Simulation summary

When Ti4BN3 [#221] is calculated with HSE (remark: doubtful: it includes the strain energy of another functional's geometry), the ΔHf is -1.6 eV atom⁻¹. We ran r²SCAN on Ca3MgGa3 [#63] and found that its (ρλ)_max (worst transport axis) is 32.6 ×10⁻¹⁶ Ω m². When La3YFe4O12 [#6] is calculated with r2SCAN+U and HSE06, the optical dielectric constant is 5.18, the ε_ionic is 24.4, the index of refraction (n) is 2.28, the double refraction is 0.027, the R (below Eg) is 0.152 and the optical polarizability is 33.4 Å³ per formula unit. When Sc6CO2N3 [#12] is calculated with r²SCAN, the ħω_p (intraband, unscreened) is 3.91 eV, the smallest principal value of unscreened ħω_p is 3.83 eV, the lowest plasmon excitation energy is 1.44 eV, the optical transparency window width ΔE above the plasmon is 0.48 eV, the solar absorptance of an opaque sample is 61 % and the visible transmittance T_vis at a film thickness of 10 nm is 68 %. We ran r2SCAN+rVV10 on Hg4CdTe4Se [#82] and found that its magnetization M is 0.0 μB per atom. When ZnFe3(P2O7)2 [#14] is calculated with r2SCAN+U, the zinc electric field gradient (Vzz) is -3.78 ×10²¹ V/m², the η of the EFG at Zn is 0.86, the Zn NQCC (absolute value) is 11.2 MHz and the highest NQR transition frequency for Zn is 3.02 MHz. We ran PBEsol+DMFT at 300 K with a fixed double counting on LuCoC [P42/mmc] (double counting: fixed, bands: pbesol, kelvin: 300) and found that its DMFT magnetic-ion character of the band-edge states (lesser of the two edge values, 0 if there is no gap or a broad band defines it) is 0.00 %. We ran r2SCAN+rVV10 on hexagonal NbN(10-10)/RhSi(100) and found that its work of separation (WoS) is 2.09 J/m^2, its d_min (film–substrate) is 1.80 Å and its Φ(film) − Φ(substrate) is 0.869 eV. When RbHgPdF6 [#5] is calculated with r²SCAN, the ΔHf is -1.9 eV atom⁻¹. We ran r²SCAN on Sc2SiTe [R-3m] (remark: without LO-TO splitting) and found that its ω_max(Γ) is 314 cm⁻¹. When FrCeAgTe3 [#11] is calculated with r2SCAN+rVV10, the magnetization M is 0.0 μB per atom. We ran r²SCAN on La4NiCu3 [#25] and found that its nickel electric field gradient (Vzz) is -4.68 ×10²¹ V/m², its η of the EFG at Ni is 0.04, its Ni NQCC (absolute value) is 18.3 MHz and its highest NQR transition frequency for Ni is 9.18 MHz. When Hg2CdSe3 [#9] is calculated with r2SCAN+rVV10, the Fermi-level density of states g(EF) in the presence of SOC is 0.00 per eV per atom. When Ba4ZnIn [P4/mmm] (on the lattice of Sr4ZnIn) is calculated with r²SCAN, the computed band gap is 0.0 eV. When Sr2MgZn [#123] is calculated with r²SCAN, the density of electronic states at εF is 0.77 per eV per atom. We ran r2SCAN+rVV10 with HSE06 band edges on P63mc BeO(0001)A on P-3m1 MgO2H2(0001) and found that its valence-band edge of the film above that of the substrate is 0.585 eV and its conduction-band edge of the film above that of the substrate is 3.64 eV.